{"formula": "TiY2O5", "sg": "Pnma", "case": "temperature: 300", "xc": "Boltzmann equation in PET-MAD, on a structure that the potential relaxed and DFT didn't", "wave-like tunneling fraction of κL at 300 K from the Boltzmann transport equation with a machine learning potential [%]": 14.53, "τ_4ph⁻¹/τ_tot⁻¹ for heat-carrying phonons at T = 300 K (machine-learned potential, Boltzmann equation) [%]": 1.8, "cutoff MFP giving half of the total lattice thermal conductivity at 300 K by the BTE with a machine-learned force field [nm]": 15.2, "phonon thermal conductivity along a at 300 K from the BTE with MLIP force constants [W/m-K]": 4.60, "lattice contribution to the thermal conductivity along b at 300 K (Boltzmann transport, ML interatomic potential) [W/m-K]": 6.06, "phonon thermal conductivity along the c axis at 300 K from the BTE with an ML potential [W/m-K]": 4.45}
{"formula": "ordered AlSb0.75P0.25", "sg": "I-42m", "case": "temperature: 300", "xc": "Boltzmann equation in PET-MAD, on a structure that the potential relaxed and DFT didn't", "wave-like tunneling fraction of κL at 300 K from the Boltzmann transport equation with a machine learning potential [%]": 0.00, "τ_4ph⁻¹/τ_tot⁻¹ for heat-carrying phonons at T = 300 K (machine-learned potential, Boltzmann equation) [%]": 16.0, "cutoff MFP giving half of the total lattice thermal conductivity at 300 K by the BTE with a machine-learned force field [nm]": 416.2, "phonon thermal conductivity along a at 300 K from the BTE with MLIP force constants [W/m-K]": 29.99, "lattice contribution to the thermal conductivity along b at 300 K (Boltzmann transport, ML interatomic potential) [W/m-K]": 29.99, "phonon thermal conductivity along the c axis at 300 K from the BTE with an ML potential [W/m-K]": 27.27}